Simulation summary

GaAl3N4 (P63mc); hybrid DFT (HSE06); cell volume: 169.9 Å³; number of formula units Z: 2; volume per atom: 10.62 Å³
orthorhombic RbTl₃I₄ (Cmmm); AM05; cell volume: 722.0 Å³; number of formula units Z: 2
marshite (copper(I) iodide); SevenNet-0+D3(BJ) (machine-learned potential); cell volume (Z = 4): 211.5 Å³
PtInGa (F-43m); DFT (r2SCAN); cell volume (Z = 4): 238.1 Å³
monoclinic AuAg₇InSb (Pm); DFT (PBEsol); cell volume (10 atoms): 187.2 Å³
tetragonal Y₂Ni₃AgSi₄ (P4̄m2); DFT (r2SCAN); cell volume (10 atoms): 155.0 Å³
monoclinic Rh₄CuNiAl₆ (C2/m); DFT (PBEsol); cell volume (24 atoms): 310.4 Å³
tetragonal Y₂ZnAl (P4/mmm); vdW-DF3-opt1; cell volume (4 atoms): 89.06 Å³
orthorhombic InScCu₂ (Immm); PET-OMat-S (machine-learned potential); cell volume: 131.6 Å³; number of formula units Z: 2
orthorhombic Sr₃In₉Ge₂ (Immm); DFT (r2SCAN); cell volume: 766.6 Å³; number of atoms in the cell: 28; volume per atom: 27.38 Å³
hexagonal BaTaS₃ (P6₃/mmc); DFT (LDA); cell volume: 217.3 Å³; number of atoms in the cell: 10
rhombohedral Li₁₀Au₃Ge₃Te₂ (R3m); DFT (r2SCAN); cell volume (hexagonal axes): 946.1 Å³; number of formula units Z: 3